## La3Mg4Cd4 (R-3m)
DFT-r2SCAN results
unit-cell volume (hexagonal axes): 873.8 Å³
number of formula units Z: 3

## TaVB2 (P-6m2, hexagonal)
DFT-PBE results
unit-cell volume: 53.91 Å³
number of atoms in the cell: 4